First-principles data

Formula, Symmetry, Functional, States at the Fermi level [per eV per atom]
Ru₄AlSi₃, "I4/mmm, tetragonal", r²SCAN, 0.17
Ni₂CuZn₄, "I4/mmm, tetragonal", r²SCAN, 0.35
Ca₂YPt₄Ge₃, "P4̄m2, tetragonal", r²SCAN, 0.45
Mg₅Pd₂Au, "Pbam, orthorhombic", r²SCAN, 0.28
La₂Ge, "Pnma, orthorhombic", r²SCAN, 0.67
TiMoAs, "P6̄2m, hexagonal", r²SCAN, 0.35
V₂Ru₅P, "Pbam, orthorhombic", r²SCAN, 0.35
TaNi9In2, P4/mmm, r²SCAN, 0.55
Na2CaLuF8, I-4m2, r²SCAN, 0.54
Y₈RhAg₂, "C2/m, monoclinic", r²SCAN, 0.68
Pd8Bi2Se, C2/m, r²SCAN, 0.40
LaYNiCu, Amm2, r²SCAN, 0.88
Ti6IrPd, I4/mmm, r²SCAN, 1.02
MgRhGa, "P6̄m2, hexagonal", r²SCAN, 0.31
Pd₃AuAs₈, "R3̄, rhombohedral", r²SCAN, 0.32
La₃Pd₆Zn₂, "Im3̄m, cubic", r²SCAN, 0.46